{"formula": "hexagonal LiLaTl", "sg": "#189", "xc": "r2SCAN meta-GGA", "conventional cell volume (Z = 3) [Å³]": 248.9}
{"formula": "orthorhombic Mg3PdSn", "sg": "#51", "xc": "r2SCAN meta-GGA", "conventional cell volume (10 atoms) [Å³]": 206.2}